Calculations on rhombohedral ZrTiSe2H2Br2 [R3m, No. 160] (superlattice with 1/1 periodicity) with DD-r2SCANH yield a theoretical band gap of 2.08 eV. With r²SCAN, we obtain for tetragonal ScRuCo2C [P4/mmm, No. 123] (biaxial ε∥ = -1%, (001) plane) a strain normal to the (001) plane of 0.444 %. Calculations on trigonal RbMnOsO6 [P312, No. 149] with r²SCAN yield a nearest neighbours (Mn–O) of 1.88 Å, a nearest neighbours (Os–O) of 1.88 Å and a nearest neighbours (Rb–O) of 2.89 Å. Calculations on monoclinic SrFe2SiO5 [P21/m, No. 11] with r2SCAN+U (remark: the magnetic order is undecided) yield a net magnetic moment of 0.11 μB per atom. With r²SCAN, we obtain for tetragonal La2ScNi3Ge4 [P-4m2, No. 115] a quadrupole coupling size (Sc) of 2.95 MHz and a highest NQR line (Sc) of 0.632 MHz. Calculations on orthorhombic Ti3VIn2 [Cmmm, No. 65] with r²SCAN yield a largest spin moment within a sphere of 1.92 μB. Calculations on W (110) (Im-3m)/InVO4 (001) (Cmcm) with r2SCAN+rVV10 yield a shortest distance across of 2.10 Å and an interface dipole of 1.13 eV. With r2SCAN with HSE06 band edges, we obtain for niobium replacing zirconium in cubic Ba2PtZrO6 [Fm-3m, No. 225] (remark: further charges may be stable) an emission width at 300 K (hole capture at charge 0) of 0.68 eV. With r2SCAN with HSE06 band edges, we obtain for carbon replacing phosphorus in monoclinic Sr3P14 [P21/c, No. 14] (4e site (0.25, 0.0, 0.68)) a transition level above valence band (+1/0) of 0.67 eV, a transition level below conduction band (+1/0) of 1.87 eV, a transition level above valence band (0/-1) of 0.82 eV and a transition level below conduction band (0/-1) of 1.72 eV. With r²SCAN, we obtain for cubic ScZr6N8 [Fm-3m, No. 225] a field gradient Vzz (Sc) of 0.00 ×10²¹ V/m², a field gradient Vzz (Zr) of -2.47 ×10²¹ V/m², a field gradient's asymmetry (Zr) of 0.57, a quadrupole coupling size (Zr) of 10.5 MHz and a highest NQR line (Zr) of 2.99 MHz. Calculations on RbYZnBr6 [P312] with r2SCAN+rVV10 yield a mean Bader charge (Rb) of 0.87 e, a mean Bader charge (Y) of 2.10 e, a mean Bader charge (Zn) of 1.11 e and a mean Bader charge (Br) of -0.68 e. Calculations on Ga3AlO6 [R-3] with r²SCAN yield a volume of 9.4 Å³ per atom.